Calculated properties

MgAuGa in P-62m, no. 189, v_Mg^× center, Mg-rich growth conditions by r²SCAN → formation energy before relaxation 1.60 eV
Sn3SeS3 in P21/m, no. 11 by r2SCAN+rVV10 → ΔHf -0.43 eV/atom